AgPdSn₂Sr (I4̄m2, No. 119) by DFT (r2SCAN) => Vzz at the Sr nucleus -0.37 ×10²¹ V/m², asymmetry parameter of the electric field gradient at Sr 0.00, Sr quadrupolar coupling constant CQ (absolute value) 2.74 MHz, Sr NQR frequency ν_NQR (highest line) 0.456 MHz, Vzz at the Pd nucleus 0.96 ×10²¹ V/m², asymmetry parameter of the electric field gradient at Pd 0.00